PBEsol predicts that trigonal MoSi3C4 (P3m1, trigonal) has a cell volume of 87.44 Å³ and a number of atoms in the cell of 8.
AM05 gives tetragonal Ni4SeO3 (I-42m, tetragonal) a cell volume (16 atoms) of 184.5 Å³.
MACE-MPA-0 (machine-learned potential) predicts that monoclinic In3Cu5O4 (C2, monoclinic) has a cell volume (24 atoms) of 394.7 Å³.
r2SCAN gives rhombohedral Hf2Mo3Zn (R-3m, rhombohedral) a cell volume (hexagonal axes, 18 atoms) of 313.0 Å³.
AM05 gives rhombohedral Lu2AsTe (R-3m, rhombohedral) a cell volume (hexagonal axes, Z = 3) of 291.7 Å³.
r2SCAN predicts that trigonal TiTaN2 (P3m1, trigonal) has a cell volume of 50.13 Å³ and a number of atoms in the cell of 4.
HSE06 gives Ta2IrCo5 (Amm2) a cell volume of 194.7 Å³, a number of formula units Z of 2 and a volume per atom of 12.17 Å³.
r2SCAN predicts that hexagonal Ru3Ir (P63/mmc, hexagonal) has a cell volume (24 atoms) of 328.1 Å³ and a volume per atom of 13.67 Å³.
r2SCAN predicts that Ga3PSe3 (Pmn21) has a cell volume of 332.6 Å³ and a number of formula units Z of 2.
r2SCAN predicts that cubic Cr8Ru16CuAl7 (Fm-3m, cubic) has a cell volume of 1670 Å³ and a number of atoms in the cell of 128.
AM05 predicts that In4BP5 (I-4m2) has a cell volume of 452.6 Å³ and a number of atoms in the cell of 20.
r2SCAN gives orthorhombic KCuHfSe3 (Pnma, orthorhombic) a cell volume of 596.2 Å³ and a number of atoms in the cell of 24.
PBEsol gives 39R-silicon carbide a cell volume (hexagonal axes) of 807.4 Å³ and a number of atoms in the cell of 78.
r2SCAN predicts that trirutile-type manganese antimonate (remark: not the ground state) has a cell volume (18 atoms) of 210.4 Å³.
r2SCAN+rVV10 predicts that trigonal MoNi2ZnP3 (P3, trigonal) has a cell volume (63 atoms) of 844.8 Å³.
PBEsol predicts that monoclinic Ge3Sn3S4Se2 (C2/m, monoclinic) has a cell volume of 531.0 Å³, a number of formula units Z of 2 and a volume per atom of 22.12 Å³.
revTPSS predicts that L10 PtPd has a cell volume of 29.51 Å³, a number of formula units Z of 1 and a volume per atom of 14.75 Å³.
r2SCAN+D4 predicts that monoclinic silicon disulfide (P21/c, monoclinic) has a cell volume (Z = 24) of 1709 Å³ and a volume per atom of 23.73 Å³.
PBEsol gives L12 TiCo3 a cell volume (Z = 1) of 43.92 Å³.
r2SCAN+rVV10 gives monoclinic Sr3NdO4 (P2/c, monoclinic) a cell volume of 264.8 Å³ and a number of atoms in the cell of 16.
r2SCAN gives ZrTaOs (P4/nmm) a cell volume of 107.3 Å³, a number of formula units Z of 2 and a volume per atom of 17.89 Å³.
PBEsol gives trigonal RbNaPH (P3m1, trigonal) a cell volume (4 atoms) of 96.04 Å³.
PBE gives rock-salt zirconium mononitride a cell volume (8 atoms) of 97.39 Å³ and a volume per atom of 12.17 Å³.
PBE+U gives beta-Mn2V2O7 (C2/m) a cell volume (Z = 2) of 294.9 Å³.
HSEsol gives monoclinic AgMgGaSe3 (Cm, monoclinic) a cell volume of 297.6 Å³ and a number of formula units Z of 2.
OFR2 gives Fe2TiGa (Fm-3m) a cell volume (Z = 4) of 191.2 Å³.
HSE06 gives triclinic Bi14MoO24 (P1, triclinic) a cell volume of 680.9 Å³ and a number of atoms in the cell of 39.
r2SCAN gives tetragonal Ta8Nb (I4/mmm, tetragonal) a cell volume of 324.5 Å³ and a number of atoms in the cell of 18.
LDA predicts that tetragonal Mg3Au2In (P4/mmm, tetragonal) has a cell volume (Z = 1) of 110.3 Å³ and a volume per atom of 18.38 Å³.
r2SCAN predicts that trigonal Ti2Pd3Sn (P-3m1, trigonal) has a cell volume of 197.0 Å³ and a number of atoms in the cell of 12.
r2SCAN gives tetragonal Li6BeO4 (P42/nmc, tetragonal) a cell volume of 170.7 Å³, a number of atoms in the cell of 22 and a volume per atom of 7.760 Å³.
r2SCAN gives trigonal Zn7PbSe7Te (P3m1, trigonal) a cell volume of 401.2 Å³ and a number of atoms in the cell of 16.